[DD-RSH-CAM] Sc3GaO6 (R-3), O vacancy, site 18f at 0.03 0.21 0.4: (+2/+1) thermodynamic transition level above the valence band edge = 4.39 eV, (+2/+1) thermodynamic transition level below the conduction band edge = 3.43 eV, (+1/0) thermodynamic transition level above the valence band edge = 4.75 eV, (+1/0) thermodynamic transition level below the conduction band edge = 3.07 eV
[DD-RSH-CAM] Cs3Y(PO4)2 (P21, No. 4), zirconium substituting for yttrium, at (0.16, 0.15, 0.66), Wyckoff 2a: (+1/0) thermodynamic transition level above the valence band edge = 6.96 eV, (+1/0) thermodynamic transition level below the conduction band edge = 1.85 eV, (0/−1) thermodynamic transition level above the valence band edge = 8.14 eV, (0/−1) thermodynamic transition level below the conduction band edge = 0.67 eV
[DD-RSH-CAM] Mg2BrCl3 (R-3m), Pm on Mg's site, site 3a at 0 0 0 (remark: 4f levels left out): (+1/0) thermodynamic transition level above the valence band edge = 5.82 eV, (+1/0) thermodynamic transition level below the conduction band edge = 2.60 eV, (0/−1) thermodynamic transition level above the valence band edge = 7.47 eV, (0/−1) thermodynamic transition level below the conduction band edge = 0.95 eV, (−1/−2) thermodynamic transition level above the valence band edge = 7.73 eV, (−1/−2) thermodynamic transition level below the conduction band edge = 0.69 eV
[r²SCAN with HSE06 band edges] Cu3NbSe2S2 (Cmm2, No. 35), fluorine substituting for sulfur: (+1/0) thermodynamic transition level above the valence band edge = 1.49 eV, (+1/0) thermodynamic transition level below the conduction band edge = 0.83 eV, (0/−1) thermodynamic transition level above the valence band edge = 2.22 eV, (0/−1) thermodynamic transition level below the conduction band edge = 0.10 eV
[r2SCAN meta-GGA] amorphous Al18.18O63.64Zr18.18, oxygen interstitial, ⟨…⟩ over sites (remark: the same calculation in HSE06 failed its lab check; a learned potential made the glass): (+1/0) thermodynamic transition level above the valence band edge = 0.16 eV, (0/−1) thermodynamic transition level above the valence band edge = 1.29 eV, (−1/−2) thermodynamic transition level above the valence band edge = 1.10 eV, (0/−2) thermodynamic transition level above the valence band edge = 1.19 eV
[r²SCAN with HSE06 band edges] rubidium titanyl phosphate (RbTiO(PO4)) (Pna21, No. 33), rubidium interstitial (remark: further charges may be stable): (+1/0) thermodynamic transition level above the valence band edge = 3.74 eV, (+1/0) thermodynamic transition level below the conduction band edge = 1.04 eV
[r²SCAN+rVV10 with HSE06 band edges] BaMg2P2 (P-3m1), Cr on Mg's site: (+2/+1) thermodynamic transition level above the valence band edge = 0.48 eV, (+2/+1) thermodynamic transition level below the conduction band edge = 1.31 eV, (+1/0) thermodynamic transition level above the valence band edge = 0.82 eV, (+1/0) thermodynamic transition level below the conduction band edge = 0.96 eV, (0/−1) thermodynamic transition level above the valence band edge = 1.29 eV, (0/−1) thermodynamic transition level below the conduction band edge = 0.49 eV
[HSE06 hybrid DFT] Ca2Pt3O8 (R-3m, No. 166), lanthanum substituting for calcium (remark: further charges may be stable): (+1/0) thermodynamic transition level above the valence band edge = 2.02 eV, (+1/0) thermodynamic transition level below the conduction band edge = 0.89 eV
[r²SCAN with HSE06 band edges] ordered Mg0.75Zn0.25S (P-43m, No. 215), nitrogen substituting for sulfur: (0/−1) thermodynamic transition level above the valence band edge = 1.14 eV, (0/−1) thermodynamic transition level below the conduction band edge = 2.96 eV
[r2SCAN meta-GGA] 2H-tungsten diselenide, selenium divacancy (remark: at or just beyond a band edge in HSE06): (−1/−2) thermodynamic transition level above the valence band edge = 1.28 eV
[r²SCAN+rVV10 with HSE06 band edges] ordered W0.5Mo0.5S2 (P-6m2, No. 187), molybdenum interstitial (remark: further charges may be stable): (+3/+2) thermodynamic transition level above the valence band edge = 0.48 eV, (+3/+2) thermodynamic transition level below the conduction band edge = 0.89 eV
[HSE06 hybrid DFT] BaZrO3 (I4/mcm), Ba on Zr's site: (0/−2) thermodynamic transition level above the valence band edge = 1.49 eV, (0/−2) thermodynamic transition level below the conduction band edge = 3.21 eV